Simulation summary

Calculations on SnIrS in P21/c with r²SCAN yield a field gradient Vzz (Sn) of -35.8 ×10²¹ V/m², a field gradient's asymmetry (Sn) of 0.19, a field gradient Vzz (S) of 2.40 ×10²¹ V/m², a field gradient's asymmetry (S) of 0.73, a quadrupole coupling size (S) of 4.03 MHz and a highest NQR line (S) of 2.19 MHz.
Calculations on SrAg3Co4O12 in Im-3 with r²SCAN+U yield a field gradient Vzz (Ag) of -8.02 ×10²¹ V/m², a field gradient's asymmetry (Ag) of 0.34, a field gradient Vzz (Sr) of 0.00 ×10²¹ V/m², a field gradient Vzz (Co) of 10.5 ×10²¹ V/m², a field gradient's asymmetry (Co) of 0.00 and a quadrupole coupling size (Co) of 106 MHz.
Calculations on YPdGa6 in P4/mmm with r²SCAN yield a field gradient Vzz (Y) of 2.87 ×10²¹ V/m², a field gradient's asymmetry (Y) of 0.00, a field gradient Vzz (Pd) of 2.68 ×10²¹ V/m², a field gradient's asymmetry (Pd) of 0.00, a quadrupole coupling size (Pd) of 42.8 MHz and a highest NQR line (Pd) of 12.8 MHz.
With r²SCAN, we obtain for MgMnIr4Ga2 in P4/mmm a field gradient Vzz (Mg) of -0.07 ×10²¹ V/m², a field gradient's asymmetry (Mg) of 0.23, a quadrupole coupling size (Mg) of 0.329 MHz, a highest NQR line (Mg) of 0.098 MHz, a field gradient Vzz (Mn) of -0.23 ×10²¹ V/m² and a field gradient's asymmetry (Mn) of 0.23.
Calculations on Ba4PtAg2 in C2/m with r²SCAN yield a field gradient Vzz (Ag) of 7.00 ×10²¹ V/m² and a field gradient's asymmetry (Ag) of 0.36.
Calculations on C4H11GaN2S2 in P2_1/c with r²SCAN+rVV10 yield a field gradient Vzz (Ga) of -2.36 ×10²¹ V/m², a field gradient's asymmetry (Ga) of 0.60, a quadrupole coupling size (Ga) of 9.76 MHz and a highest NQR line (Ga) of 5.17 MHz.
With r²SCAN, we obtain for Ca2Pd5Al2Sn in P4/mbm a field gradient Vzz (Ca) of -2.22 ×10²¹ V/m², a field gradient's asymmetry (Ca) of 0.46, a quadrupole coupling size (Ca) of 2.19 MHz, a highest NQR line (Ca) of 0.458 MHz, a field gradient Vzz (Al) of -1.24 ×10²¹ V/m² and a field gradient's asymmetry (Al) of 0.21.
Calculations on Ca4NTe2 in I4/mmm with r²SCAN+rVV10 yield a field gradient Vzz (N) of 1.00 ×10²¹ V/m², a field gradient's asymmetry (N) of 0.00, a quadrupole coupling size (N) of 0.493 MHz, a highest NQR line (N) of 0.370 MHz, a field gradient Vzz (Te) of -5.05 ×10²¹ V/m² and a field gradient's asymmetry (Te) of 0.00.
Calculations on GdZnPO in R-3m with r²SCAN yield a field gradient Vzz (Gd) of 0.47 ×10²¹ V/m², a field gradient's asymmetry (Gd) of 0.02, a quadrupole coupling size (Gd) of 14.5 MHz, a highest NQR line (Gd) of 7.27 MHz, a field gradient Vzz (Zn) of 3.25 ×10²¹ V/m² and a field gradient's asymmetry (Zn) of 0.00.
With r²SCAN, we obtain for Sc2TaRu3 in Cmmm a field gradient Vzz (Sc) of -0.49 ×10²¹ V/m², a field gradient's asymmetry (Sc) of 0.29, a quadrupole coupling size (Sc) of 2.60 MHz, a highest NQR line (Sc) of 0.551 MHz, a field gradient Vzz (Ta) of 6.74 ×10²¹ V/m² and a field gradient's asymmetry (Ta) of 0.39.
Calculations on CaHfNi10 in Pmmm with r²SCAN yield a field gradient Vzz (Ca) of 2.54 ×10²¹ V/m², a field gradient's asymmetry (Ca) of 0.02, a quadrupole coupling size (Ca) of 2.50 MHz, a highest NQR line (Ca) of 0.536 MHz, a field gradient Vzz (Hf) of 24.4 ×10²¹ V/m² and a field gradient's asymmetry (Hf) of 0.15.
Calculations on SrUHfS6 in P-31c with r²SCAN+rVV10 yield a field gradient Vzz (Sr) of -0.086 ×10²¹ V/m², a field gradient's asymmetry (Sr) of 0.00, a quadrupole coupling size (Sr) of 0.634 MHz, a highest NQR line (Sr) of 0.106 MHz, a field gradient Vzz (U) of -4.84 ×10²¹ V/m² and a field gradient's asymmetry (U) of 0.00.
With r²SCAN, we obtain for RhGa2Sn in Cmcm a field gradient Vzz (Rh) of -3.39 ×10²¹ V/m², a field gradient's asymmetry (Rh) of 0.83, a field gradient Vzz (Ga) of -1.79 ×10²¹ V/m², a field gradient's asymmetry (Ga) of 0.42, a quadrupole coupling size (Ga) of 7.39 MHz and a highest NQR line (Ga) of 3.80 MHz.
With r²SCAN+rVV10, we obtain for scheelite-type NH4TcO4 a field gradient Vzz (N) of -0.22 ×10²¹ V/m², a field gradient's asymmetry (N) of 0.00, a quadrupole coupling size (N) of 0.111 MHz, a highest NQR line (N) of 0.083 MHz, a field gradient Vzz (H) of 3.01 ×10²¹ V/m² and a field gradient's asymmetry (H) of 0.02.
With r²SCAN, we obtain for Ni6AlSb in P4/mmm a field gradient Vzz (Al) of -0.15 ×10²¹ V/m², a field gradient's asymmetry (Al) of 0.00, a quadrupole coupling size (Al) of 0.548 MHz, a highest NQR line (Al) of 0.164 MHz, a field gradient Vzz (Sb) of 4.34 ×10²¹ V/m² and a field gradient's asymmetry (Sb) of 0.00.
Calculations on AgCuPO4 in I-4 with r²SCAN+U yield a field gradient Vzz (Ag) of 13.0 ×10²¹ V/m², a field gradient's asymmetry (Ag) of 0.00, a field gradient Vzz (Cu) of -17.2 ×10²¹ V/m², a field gradient's asymmetry (Cu) of 0.00, a quadrupole coupling size (Cu) of 91.4 MHz and a highest NQR line (Cu) of 45.7 MHz.
Calculations on Cs2NpV3F12 in C2/m with r²SCAN+U yield a field gradient Vzz (Cs) of -6.22 ×10²¹ V/m², a field gradient's asymmetry (Cs) of 0.08, a quadrupole coupling size (Cs) of 0.516 MHz and a highest NQR line (Cs) of 0.111 MHz.
Calculations on Ni2Mo3O8 in P6_3mc with r²SCAN+U yield a field gradient Vzz (Mo) of -9.44 ×10²¹ V/m², a field gradient's asymmetry (Mo) of 0.51, a quadrupole coupling size (Mo) of 5.02 MHz and a highest NQR line (Mo) of 1.44 MHz.
Calculations on SrLaZn in I4mm with r²SCAN yield a field gradient Vzz (Sr) of -2.01 ×10²¹ V/m², a field gradient's asymmetry (Sr) of 0.00, a quadrupole coupling size (Sr) of 14.8 MHz, a highest NQR line (Sr) of 2.47 MHz, a field gradient Vzz (La) of 0.36 ×10²¹ V/m² and a field gradient's asymmetry (La) of 0.00.
Calculations on SrAu4Ga2Al in R-3m with r²SCAN yield a field gradient Vzz (Sr) of -0.52 ×10²¹ V/m², a field gradient's asymmetry (Sr) of 0.00, a quadrupole coupling size (Sr) of 3.82 MHz, a highest NQR line (Sr) of 0.637 MHz, a field gradient Vzz (Ga) of 8.55 ×10²¹ V/m² and a field gradient's asymmetry (Ga) of 0.00.
With r²SCAN, we obtain for MgAt2O6 in P2_1 a field gradient Vzz (Mg) of -0.85 ×10²¹ V/m², a field gradient's asymmetry (Mg) of 0.78, a quadrupole coupling size (Mg) of 4.09 MHz and a highest NQR line (Mg) of 1.12 MHz.
With r²SCAN+U, we obtain for CsKPuF6 in P-31c a field gradient Vzz (Cs) of 1.91 ×10²¹ V/m², a field gradient's asymmetry (Cs) of 0.68, a quadrupole coupling size (Cs) of 0.159 MHz, a highest NQR line (Cs) of 0.032 MHz, a field gradient Vzz (K) of 1.74 ×10²¹ V/m² and a field gradient's asymmetry (K) of 0.37.
Calculations on ScMoSi in Pnma with r²SCAN yield a field gradient Vzz (Sc) of 1.23 ×10²¹ V/m², a field gradient's asymmetry (Sc) of 0.44, a quadrupole coupling size (Sc) of 6.54 MHz, a highest NQR line (Sc) of 1.37 MHz, a field gradient Vzz (Mo) of 5.27 ×10²¹ V/m² and a field gradient's asymmetry (Mo) of 0.45.
Calculations on Ba5B4O10F2 in C2/c with r²SCAN yield a field gradient Vzz (F) of 0.48 ×10²¹ V/m² and a field gradient's asymmetry (F) of 0.97.